DFT results

SevenNet-l3i5 (machine-learned potential) gives SmLa2O4Cl [P4/mmm] a unit-cell volume of 155.1 Å³, a number of formula units Z of 1 and a volume per atom of 19.39 Å³.
PET-OMAD-S (machine-learned potential) gives Y6GaC2Pb [P4/mmm, no. 123] a unit-cell volume (10 atoms) of 225.5 Å³.
DFT (r2SCAN) gives AuCuCaGe2 [I-4m2, no. 119] a unit-cell volume (10 atoms) of 188.6 Å³.
DFT-PBEsol gives scheelite-type VLuO4 a unit-cell volume of 269.8 Å³ and a number of atoms in the cell of 24.
MACE-MPA-0 (machine-learned potential) gives fcc Fe [Fm-3m, no. 225] (remark: not the ground state) a unit-cell volume (4 atoms) of 41.18 Å³.
DFT (LDA) predicts that Ag6CTe [P-6m2, no. 187] has a unit-cell volume of 141.0 Å³, a number of formula units Z of 1 and a volume per atom of 17.63 Å³.
DFT-PBEsol predicts that Fe3PdCo3 [R3, no. 146] has a unit-cell volume (hexagonal axes, Z = 3) of 241.1 Å³ and a volume per atom of 11.48 Å³.
hybrid DFT (HSE06) predicts that Rb2HOBr [P21/m, no. 11] has a unit-cell volume (10 atoms) of 271.6 Å³ and a volume per atom of 27.16 Å³.